Calculated properties

SevenNet-l3i5+D3(BJ) (machine-learned potential) run on Ti₂SrBaO₆ (Amm2, #38) finished: unit cell volume = 251.1 Å³, number of atoms in the cell = 20, volume per atom = 12.55 Å³
r2SCAN run on Mo₃Ta₄ (C2/m, #12) finished: cell volume V = 235.9 Å³, number of formula units Z = 2, volume per atom = 16.85 Å³